First-principles data

Within r2SCAN+rVV10, Sr(H2PO2)2 (space group C2/c) is found to have an upper limit of the phonon spectrum of 2448 cm⁻¹, an average phonon frequency of 782 cm⁻¹, a Debye temperature from the mean phonon frequency of 1499 K, a largest gap in the phonon spectrum of 1210 cm⁻¹, a vibrational zero-point energy of 145.4 meV per atom and a mass-specific isochoric heat capacity at 298 K of 0.667 J g⁻¹ K⁻¹.
terbium formate (Tb(HCO2)3) (space group No. 160) was studied in DFT-r2SCAN, where its cell volume per atom equals 9.5 Å³/atom.
Within DFT-r2SCAN, the Mg-Pd-In compound Mg2Pd2In (space group No. 43) is found to have a calculated band gap of 0.00 eV.
CuZnGaSe3 (space group Cm) (at 600 K) was studied in DFT-r2SCAN, where its κ_L along a equals 3.5 W/(m K), its lattice thermal conductivity along the b axis equals 3.8 W/(m K) and its lattice thermal conductivity along the c axis equals 3.3 W/(m K).
The (001) surface of LiAg5Cd4 (space group P-1) was studied in the study of adsorption in HSE06+D4 (starting from r2SCAN's structures), where its energy of adsorption of CO from the D4-corrected HSE06 hybrid functional equals -0.28 eV.
Within DFT-r2SCAN, the Hf-Nb-Mn compound HfNbMn (space group No. 74) is found to have a calculated band gap with SOC of 0.00 eV.
Within r2SCAN+rVV10 with HSE06 band edges, the Al self-interstitial in ordered Ga0.25Al0.75Sb (space group No. 215) (defect formation energy minimized over growth conditions) (remark: further charges may be stable) is found to have a formation energy at the VBM for charge state +3 of 1.65 eV and a formation energy at the VBM for charge state +2 of 1.59 eV.
Within DFT-r2SCAN, La3Rh2Ga3 (space group C2/m) is found to have a DOS at E_F of 0.47 per eV per atom.
Within r2SCAN+U and HSE06, ZnMn2O4 (space group I41/a) is found to have a frequency of the most intense IR-active phonon of 471 cm⁻¹, a maximum IR mode intensity of 1608 km/mol, an IR intensity summed over all modes of 4643 km/mol and a highest polar longitudinal optical phonon frequency of 734 cm⁻¹.
Within DFT-r2SCAN, the (010) face of scandium sulfide (Sc4S3) (space group No. 65) (outermost layer Sc2S2, subsurface Sc2S) is found to have an E_vac − E_F of 3.10 eV.
Within r2SCAN+rVV10, Ag2In2Se6Si (space group No. 9) (remark: without LO-TO splitting) is found to have a highest optical phonon frequency at Γ of 458 cm⁻¹.
Within r2SCAN+rVV10, C14H11BrClNO (space group P-1) is found to have a nitrogen 2p occupation number per atom of 3.5, a centroid of the occupied N 2p PDOS (E_VBM = 0) of -4.25 eV, a bromine 4p occupation number per atom of 5.0, a centroid of the occupied Br 4p PDOS (E_VBM = 0) of -2.79 eV, a chlorine 3p occupation number per atom of 5.1 and a centroid of the occupied Cl 3p PDOS (E_VBM = 0) of -3.61 eV.
The (101) face of Fe-Pt compound FePt4 (space group No. 87) (outermost layer Pt, subsurface Pt and Pt) was studied in DFT-r2SCAN, where its E_vac − E_F equals 5.48 eV.
Within r2SCAN+U, manganese sulfate (MnSO4) (space group No. 216) is found to have an electron effective mass m* of 0.67 m0.
Within DFT-r2SCAN, the Zr-Ag-Ga compound Zr2AgGa2 (space group No. 12) is found to have a Zr 4d partial density of states at the Fermi level per eV per Zr atom of 0.75, an Ag 4d partial density of states at the Fermi level per eV per Ag atom of 0.077, a Ga 4s partial density of states at the Fermi level per eV per Ga atom of 0.009 and a Ga 4p partial density of states at the Fermi level per eV per Ga atom of 0.21.
Within DFT-r2SCAN, scandium rhodium germanide (ScRh2Ge) (space group No. 139) is found to have a rigidity modulus of 76.8 GPa, an E-modulus of 202 GPa, a Poisson's ratio ν of 0.32, a mass density of 9.03 g/cm3, a hydrostatic bulk modulus of 185 GPa and a universal elastic anisotropy (A_U) of 0.69.